HSE06 predicts that AcRhH6 (space group R-3m) (biaxially strained by -1% in the (0001) plane) has an out-of-plane strain normal to (0001) of 0.711 %.

rev-vdW-DF2 gives WMo3Se3Te5 (space group P3m1) (biaxially strained by -3% in the (0001) plane) an out-of-plane strain normal to (0001) of 1.528 %.

r²SCAN predicts that ordered Mg0.5Zn0.5Te (space group R3m) (biaxially strained by +0.75% in the (0001) plane) has an out-of-plane strain normal to (0001) of -0.478 %.